{"formula": "VMnCoGa intermetallic", "sg": "P-43m", "xc": "r2SCAN meta-GGA", "number of electrons in occupied 4s states per Ga atom": 1.2, "centre of gravity of the occupied Ga 4s states with respect to the Fermi energy [eV]": -7.68, "number of electrons in occupied 4p states per Ga atom": 2.8, "centre of gravity of the occupied Ga 4p states with respect to the Fermi energy [eV]": -3.57}
{"formula": "Ti2AuAl", "sg": "P4/mmm", "xc": "r2SCAN meta-GGA", "number of electrons in occupied 3d states per Ti atom": 2.9, "centre of gravity of the occupied Ti 3d states with respect to the Fermi energy [eV]": -1.61, "number of electrons in occupied 5d states per Au atom": 9.5, "centre of gravity of the occupied Au 5d states with respect to the Fermi energy [eV]": -5.51, "number of electrons in occupied 3p states per Al atom": 2.6, "centre of gravity of the occupied Al 3p states with respect to the Fermi energy [eV]": -3.07}
{"formula": "barium strontium magnesium oxide Ba2SrMgO", "sg": "P4/mmm", "xc": "r2SCAN+rVV10", "number of electrons in occupied 5p states per Ba atom": 5.9, "centre of gravity of the occupied Ba 5p states with respect to the Fermi energy [eV]": -14.07, "number of electrons in occupied 2p states per O atom": 5.4, "centre of gravity of the occupied O 2p states with respect to the Fermi energy [eV]": -3.67}
{"formula": "BiLa2NF", "sg": "I-4m2", "xc": "r2SCAN meta-GGA", "number of electrons in occupied 6p states per Bi atom": 3.7, "centre of gravity of the occupied Bi 6p states with respect to the Fermi energy [eV]": -1.60, "number of electrons in occupied 2p states per N atom": 3.9, "centre of gravity of the occupied N 2p states with respect to the Fermi energy [eV]": -2.02, "number of electrons in occupied 2p states per F atom": 5.3, "centre of gravity of the occupied F 2p states with respect to the Fermi energy [eV]": -7.77}